Calculated properties

Q: What does r²SCAN give for ZrMnNi6 (P4/mmm)?
A: The net moment is 0.73 μB/atom.

Q: What does HSE give for HfTa2VO8 (C222)?
A: The net moment is 0.25 μB/atom.

Q: What does r²SCAN+rVV10 give for Rb3K3PuBr8 (R-3m)?
A: The net moment is 0.00 μB/atom.

Task: estimate the r²SCAN result for Eu3Os4Ge13 (Pm-3n).
Answer: net moment 0.00 μB/atom